Computed values

[HSE06 with spin–orbit coupling] Au1 Cl1 Te2 (Cmcm): undoped conductivity over relaxation time (300 K) = 21 ×10¹⁸ per Ω m s, undoped conductivity over relaxation time (600 K) = 24 ×10¹⁸ per Ω m s, undoped conductivity over relaxation time (900 K) = 29 ×10¹⁸ per Ω m s
[r2SCAN] Ti3WC4 (I4/mmm): shear modulus = 226 GPa, Young's modulus = 542 GPa, Poisson ratio = 0.20, density = 7.71 g/cm³, hydrostatic bulk modulus = 301 GPa, universal anisotropy index = 0.05
[r2SCAN with spin–orbit coupling] C10H10Cl2N2Si (P-1): r2SCAN gap with the coupling = 2.70 eV
[r2SCAN+rVV10] GeAs4Se8 (F-43m), neutral As vacancy, As-rich: unrelaxed formation energy = 2.71 eV